1. ordered Sc0.2In0.8N (I-4m2, no. 119): GGA-PBEsol softest optical mode frequency at q = 0 (negative if unstable) 74.74 1/cm
2. ScGe (Cmcm, no. 63), +3% shear deformation between [001] and [100]: r²SCAN softest optical mode frequency at q = 0 (negative if unstable) 115.2 1/cm
3. CsAgHfF6 (P312), +4.5% shear strain between [1-100] and [11-20]: r²SCAN softest optical mode frequency at q = 0 (negative if unstable) 20.33 1/cm
4. gray As (R-3m), -1% uniaxial strain along [11-20]: HSE06+D3(BJ) softest optical mode frequency at q = 0 (negative if unstable) 192.0 1/cm
5. MgCdSc8Zr2 (I4/mmm, no. 139), biaxially strained by -0.8% in the (110) plane: r²SCAN softest optical mode frequency at q = 0 (negative if unstable) 72.39 1/cm
6. GaAsS4 (I-4, no. 82), using the InAsS4 cell parameters: r²SCAN softest optical mode frequency at q = 0 (negative if unstable) 83.27 1/cm, average ε∞ 5.041, long-wavelength refractive index n∞ averaged over polarisation directions 2.245, double refraction (ne − no) 0.092
7. SrAl2S4 (I422, no. 97): HSE softest optical mode frequency at q = 0 (negative if unstable) 61.26 1/cm
8. BaSr2Zn (P4mm): GGA-PBEsol softest optical mode frequency at q = 0 (negative if unstable) 49.97 1/cm
9. Cd2Sn2AsSb3 (C2, no. 5), +1.5% axial strain in the [100] direction: SevenNet-l3i5 (machine-learned potential) softest optical mode frequency at q = 0 (negative if unstable) 29.42 1/cm
10. Nb5Ta (C2/m, no. 12): PET-OMAD-S (machine-learned potential) softest optical mode frequency at q = 0 (negative if unstable) 96.13 1/cm
11. Cd2HfSnO6 (R3, no. 146), biaxially strained by -3% in the (0001) plane: r²SCAN softest optical mode frequency at q = 0 (negative if unstable) 92.27 1/cm, average ε∞ 4.365, long-wavelength refractive index n∞ averaged over polarisation directions 2.089, double refraction (ne − no) -0.009
12. Rb4PtAs2 (R-3m): DFT-LDA softest optical mode frequency at q = 0 (negative if unstable) 42.74 1/cm
13. Hf5Cr (Cmmm, no. 65), using the Ti5Cr cell parameters: GGA-PBEsol softest optical mode frequency at q = 0 (negative if unstable) -97.51 1/cm
14. monoclinic Cu2SiS3, biaxially strained by +3% in the (001) plane: GGA-PBEsol softest optical mode frequency at q = 0 (negative if unstable) 64.23 1/cm
15. Cd2Sn2P3Sb (C2), +3% biaxial strain in the (010) plane: GGA-PBEsol softest optical mode frequency at q = 0 (negative if unstable) 49.24 1/cm
16. ramsdellite TiO2, biaxially strained by +2.4% in the (100) plane: r²SCAN softest optical mode frequency at q = 0 (negative if unstable) 54.52 1/cm, average ε∞ 5.700, long-wavelength refractive index n∞ averaged over polarisation directions 2.388; vs measured: unstrained TiO2 (phase not stated): refractive index 2.58; unstrained TiO2 (rutile, P42/mnm): electronic permittivity 7.37 (weighted mean over directions)
17. β-PbO2: PET-MAD-S 1.6+D3(BJ) (machine-learned potential) softest optical mode frequency at q = 0 (negative if unstable) -25.78 1/cm
18. Al3Y2GaN6 (P-6m2, no. 187): GGA-PBEsol softest optical mode frequency at q = 0 (negative if unstable) -274.7 1/cm, average ε∞ 6.354, long-wavelength refractive index n∞ averaged over polarisation directions 2.521
19. Ba3SnS4 (Pmm2), at 6 GPa: GGA-PBEsol softest optical mode frequency at q = 0 (negative if unstable) 30.36 1/cm, average ε∞ 8.126, long-wavelength refractive index n∞ averaged over polarisation directions 2.851
20. ZrPd2Sn (Fm-3m): DFT-LDA softest optical mode frequency at q = 0 (negative if unstable) 85.92 1/cm
21. Ir4Ga4AlB (C2/m): PET-OMAD-S (machine-learned potential) softest optical mode frequency at q = 0 (negative if unstable) 18.39 1/cm
22. SrSi2-type BaSi2, biaxially strained by +2.4% in the (001) plane, cell otherwise fixed: r²SCAN softest optical mode frequency at q = 0 (negative if unstable) 52.93 1/cm
23. RbBa2TaO5 (Immm, no. 71): r²SCAN softest optical mode frequency at q = 0 (negative if unstable) 57.12 1/cm, average ε∞ 3.858, long-wavelength refractive index n∞ averaged over polarisation directions 1.964
24. Sc2Ru2Al (Immm, no. 71): r²SCAN softest optical mode frequency at q = 0 (negative if unstable) 115.1 1/cm